Computed values

| crystal | symmetry | system | theory | result |
|---|---|---|---|---|
| K3AuSn4 | Pmmn | - | r2SCAN | average second-order on-site IFC of K atoms 20 N/m; average second-order on-site IFC of Au atoms 69 N/m; average second-order on-site IFC of Sn atoms 85 N/m |
| CsCmSe2 | R-3m | - | r²SCAN+rVV10 | total magnetic moment 0.00 μB per formula unit |
| TmPdAs | Pnma | - | r2SCAN | modulus of elasticity in shear 57.4 GPa; E-modulus 149 GPa; Poisson's ratio (μ) 0.30; theoretical density 10.5 g/cm³; incompressibility K 120 GPa; A_U 0.13 |
| CrSiSe3 | R-3 | at 600 K | r²SCAN+rVV10 | ω at 50% κ_ph accumulation (100 nm grains) 61 1/cm; ω at 90% κ_ph accumulation (100 nm grains) 111 1/cm |
| SrScPt2Cu | I-4m2 | - | r2SCAN | (ρλ)_max (worst transport axis) 23.2 ×10⁻¹⁶ Ω m² |
| Co3In2 | P-3m1 | - | TM | atomic volume 15.5 Å^3/atom |
| FeCrV4O12 | C2 | at 600 K | r²SCAN+U | ω at 50% κ_ph accumulation (100 nm grains) 62 1/cm; ω at 90% κ_ph accumulation (100 nm grains) 196 1/cm |
| Mg(HF2)2 | Fddd | - | r2SCAN | atomic volume 8.2 Å^3/atom |